| Crystal | Symmetry | System | Functional | Result | measured |
|---|---|---|---|---|---|
| NaCuRe₂N₄ | R3̄m | temperature: 300 | Boltzmann equation in PET-MAD (on a structure that the potential relaxed and DFT didn't) | average lattice thermal conductivity at 300 K from the Boltzmann transport equation with a machine-learned potential 62.10 W/mK; average lattice thermal conductivity without isotope scattering at 300 K from the Boltzmann transport equation with a machine-learned interatomic potential 66.10 W/mK; average fractional linewidth Γ/ω at T = 300 K from the phonon BTE with an ML potential 0.7 %; thermal-conductivity-weighted median phonon mean free path at 300 K from the BTE with a machine-learning interatomic potential 121.9 nm | - |
| NiAsP₇ | C2/m | temperature: 300 | Boltzmann equation in PET-MAD, on a structure that the potential relaxed and DFT didn't | average lattice thermal conductivity at 300 K from the Boltzmann transport equation with a machine-learned potential 16.61 W/mK; MLIP-BTE lattice thermal conductivity κL in the best-conducting direction at 300 K 35.08 W/mK; smallest eigenvalue of κ_lat (ML potential, phonon BTE, T = 300 K) 5.56 W/mK; ratio of κL along the most conductive direction to that along the least conductive at 300 K (Boltzmann transport, ML interatomic potential) 6.31; average lattice thermal conductivity without isotope scattering at 300 K from the Boltzmann transport equation with a machine-learned interatomic potential 16.71 W/mK; average fractional linewidth Γ/ω at T = 300 K from the phonon BTE with an ML potential 0.6 % | - |
| SrAs2O6 | P63/mcm | temperature: 300 | Boltzmann equation in PET-MAD, on a structure that the potential relaxed and DFT didn't | average lattice thermal conductivity at 300 K from the Boltzmann transport equation with a machine-learned potential 14.32 W/mK; MLIP-BTE lattice thermal conductivity κL in the best-conducting direction at 300 K 17.86 W/mK; smallest eigenvalue of κ_lat (ML potential, phonon BTE, T = 300 K) 7.25 W/mK; ratio of κL along the most conductive direction to that along the least conductive at 300 K (Boltzmann transport, ML interatomic potential) 2.46; average lattice thermal conductivity without isotope scattering at 300 K from the Boltzmann transport equation with a machine-learned interatomic potential 14.37 W/mK; average fractional linewidth Γ/ω at T = 300 K from the phonon BTE with an ML potential 1.0 % | - |
| ZnBe2N2 | R-3m | temperature: 300 | Boltzmann equation in PET-MAD, on a structure that the potential relaxed and DFT didn't | average lattice thermal conductivity at 300 K from the Boltzmann transport equation with a machine-learned potential 50.23 W/mK; MLIP-BTE lattice thermal conductivity κL in the best-conducting direction at 300 K 58.13 W/mK; smallest eigenvalue of κ_lat (ML potential, phonon BTE, T = 300 K) 34.44 W/mK; ratio of κL along the most conductive direction to that along the least conductive at 300 K (Boltzmann transport, ML interatomic potential) 1.69; average lattice thermal conductivity without isotope scattering at 300 K from the Boltzmann transport equation with a machine-learned interatomic potential 57.56 W/mK; average fractional linewidth Γ/ω at T = 300 K from the phonon BTE with an ML potential 0.7 % | - |
| LaErS₃ | Pnma | temperature: 300 | Boltzmann equation in PET-OMat, on a structure that the potential relaxed and DFT didn't | average lattice thermal conductivity at 300 K from the Boltzmann transport equation with a machine-learned potential 1.19 W/mK; average lattice thermal conductivity without isotope scattering at 300 K from the Boltzmann transport equation with a machine-learned interatomic potential 1.19 W/mK; average fractional linewidth Γ/ω at T = 300 K from the phonon BTE with an ML potential 4.2 %; off-diagonal fraction κOD/κL at 300 K (phonon Boltzmann transport, MLFF) 20 %; four-phonon scattering fraction for heat-carrying phonons at 300 K (BTE, MLIP) 14 %; thermal-conductivity-weighted median phonon mean free path at 300 K from the BTE with a machine-learning interatomic potential 8.1 nm | - |
| wolframite-type GaTaO₄ | P2/c | temperature: 300 | Boltzmann equation in PET-MAD, on a structure that the potential relaxed and DFT didn't | average lattice thermal conductivity at 300 K from the Boltzmann transport equation with a machine-learned potential 9.74 W/mK; MLIP-BTE lattice thermal conductivity κL in the best-conducting direction at 300 K 12.29 W/mK; smallest eigenvalue of κ_lat (ML potential, phonon BTE, T = 300 K) 6.63 W/mK; ratio of κL along the most conductive direction to that along the least conductive at 300 K (Boltzmann transport, ML interatomic potential) 1.85; average lattice thermal conductivity without isotope scattering at 300 K from the Boltzmann transport equation with a machine-learned interatomic potential 9.77 W/mK; average fractional linewidth Γ/ω at T = 300 K from the phonon BTE with an ML potential 1.7 % | - |
| SrHfO₃ | Pnma | temperature: 300 | Boltzmann equation in PET-MAD, on a structure that the potential relaxed and DFT didn't | average lattice thermal conductivity at 300 K from the Boltzmann transport equation with a machine-learned potential 4.31 W/mK; MLIP-BTE lattice thermal conductivity κL in the best-conducting direction at 300 K 4.60 W/mK; smallest eigenvalue of κ_lat (ML potential, phonon BTE, T = 300 K) 3.92 W/mK; ratio of κL along the most conductive direction to that along the least conductive at 300 K (Boltzmann transport, ML interatomic potential) 1.17; average lattice thermal conductivity without isotope scattering at 300 K from the Boltzmann transport equation with a machine-learned interatomic potential 4.32 W/mK; average fractional linewidth Γ/ω at T = 300 K from the phonon BTE with an ML potential 2.6 % | thermal conductivity = 4.54 W/(m K) (orthorhombic perovskite, ceramic, 298 K, 91% dense, laser flash) |
| K₂UO₄ | Pbam | temperature: 300 | Boltzmann equation in PET-OMat, on a structure that the potential relaxed and DFT didn't | average lattice thermal conductivity at 300 K from the Boltzmann transport equation with a machine-learned potential 3.33 W/mK; MLIP-BTE lattice thermal conductivity κL in the best-conducting direction at 300 K 6.98 W/mK; smallest eigenvalue of κ_lat (ML potential, phonon BTE, T = 300 K) 1.48 W/mK; ratio of κL along the most conductive direction to that along the least conductive at 300 K (Boltzmann transport, ML interatomic potential) 4.71; average lattice thermal conductivity without isotope scattering at 300 K from the Boltzmann transport equation with a machine-learned interatomic potential 3.35 W/mK; average fractional linewidth Γ/ω at T = 300 K from the phonon BTE with an ML potential 3.3 % | - |
| CsKBi2 | P212121 | temperature: 300 | Boltzmann equation in PET-MAD, on a structure that the potential relaxed and DFT didn't | average lattice thermal conductivity at 300 K from the Boltzmann transport equation with a machine-learned potential 0.23 W/mK; MLIP-BTE lattice thermal conductivity κL in the best-conducting direction at 300 K 0.32 W/mK; smallest eigenvalue of κ_lat (ML potential, phonon BTE, T = 300 K) 0.18 W/mK; ratio of κL along the most conductive direction to that along the least conductive at 300 K (Boltzmann transport, ML interatomic potential) 1.83; average lattice thermal conductivity without isotope scattering at 300 K from the Boltzmann transport equation with a machine-learned interatomic potential 0.23 W/mK; average fractional linewidth Γ/ω at T = 300 K from the phonon BTE with an ML potential 5.5 % | - |
| TlLa₂CuSe₄ | Cmcm | temperature: 300 | Boltzmann equation in PET-MAD, on a structure that the potential relaxed and DFT didn't | average lattice thermal conductivity at 300 K from the Boltzmann transport equation with a machine-learned potential 0.62 W/mK; MLIP-BTE lattice thermal conductivity κL in the best-conducting direction at 300 K 0.80 W/mK; smallest eigenvalue of κ_lat (ML potential, phonon BTE, T = 300 K) 0.36 W/mK; ratio of κL along the most conductive direction to that along the least conductive at 300 K (Boltzmann transport, ML interatomic potential) 2.21; average lattice thermal conductivity without isotope scattering at 300 K from the Boltzmann transport equation with a machine-learned interatomic potential 0.63 W/mK | - |
| M'-type YTaO₄ | - | temperature: 300 | Boltzmann equation in PET-OMAD, on a structure that the potential relaxed and DFT didn't | average lattice thermal conductivity at 300 K from the Boltzmann transport equation with a machine-learned potential 5.84 W/mK; MLIP-BTE lattice thermal conductivity κL in the best-conducting direction at 300 K 7.28 W/mK; smallest eigenvalue of κ_lat (ML potential, phonon BTE, T = 300 K) 3.94 W/mK; ratio of κL along the most conductive direction to that along the least conductive at 300 K (Boltzmann transport, ML interatomic potential) 1.85; average lattice thermal conductivity without isotope scattering at 300 K from the Boltzmann transport equation with a machine-learned interatomic potential 5.84 W/mK; average fractional linewidth Γ/ω at T = 300 K from the phonon BTE with an ML potential 2.1 % | - |
| LaYO₃ | Cm | temperature: 300 | Boltzmann equation in PET-MAD, on a structure that the potential relaxed and DFT didn't | average lattice thermal conductivity at 300 K from the Boltzmann transport equation with a machine-learned potential 3.40 W/mK; MLIP-BTE lattice thermal conductivity κL in the best-conducting direction at 300 K 3.88 W/mK; smallest eigenvalue of κ_lat (ML potential, phonon BTE, T = 300 K) 3.05 W/mK; ratio of κL along the most conductive direction to that along the least conductive at 300 K (Boltzmann transport, ML interatomic potential) 1.27; average lattice thermal conductivity without isotope scattering at 300 K from the Boltzmann transport equation with a machine-learned interatomic potential 3.40 W/mK; average fractional linewidth Γ/ω at T = 300 K from the phonon BTE with an ML potential 3.4 % | - |
| AlRhO₃ | P6₃/mmc | temperature: 300, grain: 20 | Boltzmann equation in PET-MAD, on a structure that the potential relaxed and DFT didn't | average lattice thermal conductivity at 300 K from the Boltzmann transport equation with a machine-learned potential 70.57 W/mK; MLIP-BTE lattice thermal conductivity κL in the best-conducting direction at 300 K 85.18 W/mK; smallest eigenvalue of κ_lat (ML potential, phonon BTE, T = 300 K) 41.36 W/mK; ratio of κL along the most conductive direction to that along the least conductive at 300 K (Boltzmann transport, ML interatomic potential) 2.06; average lattice thermal conductivity without isotope scattering at 300 K from the Boltzmann transport equation with a machine-learned interatomic potential 70.81 W/mK; average fractional linewidth Γ/ω at T = 300 K from the phonon BTE with an ML potential 0.5 % | - |
| RbNaAgSb | P2₁/m | temperature: 300 | Boltzmann equation in PET-MAD, on a structure that the potential relaxed and DFT didn't | average lattice thermal conductivity at 300 K from the Boltzmann transport equation with a machine-learned potential 0.65 W/mK; MLIP-BTE lattice thermal conductivity κL in the best-conducting direction at 300 K 0.73 W/mK; smallest eigenvalue of κ_lat (ML potential, phonon BTE, T = 300 K) 0.54 W/mK; ratio of κL along the most conductive direction to that along the least conductive at 300 K (Boltzmann transport, ML interatomic potential) 1.33; average lattice thermal conductivity without isotope scattering at 300 K from the Boltzmann transport equation with a machine-learned interatomic potential 0.65 W/mK; average fractional linewidth Γ/ω at T = 300 K from the phonon BTE with an ML potential 5.3 % | - |
| ZnAs₂ | I4₁22 | temperature: 300 | Boltzmann equation in PET-MAD, on a structure that the potential relaxed and DFT didn't | average lattice thermal conductivity at 300 K from the Boltzmann transport equation with a machine-learned potential 4.10 W/mK; MLIP-BTE lattice thermal conductivity κL in the best-conducting direction at 300 K 5.62 W/mK; smallest eigenvalue of κ_lat (ML potential, phonon BTE, T = 300 K) 3.34 W/mK; ratio of κL along the most conductive direction to that along the least conductive at 300 K (Boltzmann transport, ML interatomic potential) 1.69; average lattice thermal conductivity without isotope scattering at 300 K from the Boltzmann transport equation with a machine-learned interatomic potential 4.14 W/mK; average fractional linewidth Γ/ω at T = 300 K from the phonon BTE with an ML potential 2.1 % | - |
| GaAlN₂ | P3m1 | temperature: 300 | Boltzmann equation in PET-MAD (on a structure that the potential relaxed and DFT didn't) | average lattice thermal conductivity at 300 K from the Boltzmann transport equation with a machine-learned potential 123.6 W/mK; MLIP-BTE lattice thermal conductivity κL in the best-conducting direction at 300 K 147.5 W/mK; smallest eigenvalue of κ_lat (ML potential, phonon BTE, T = 300 K) 75.8 W/mK; ratio of κL along the most conductive direction to that along the least conductive at 300 K (Boltzmann transport, ML interatomic potential) 1.95; average lattice thermal conductivity without isotope scattering at 300 K from the Boltzmann transport equation with a machine-learned interatomic potential 134.6 W/mK; average fractional linewidth Γ/ω at T = 300 K from the phonon BTE with an ML potential 0.2 % | - |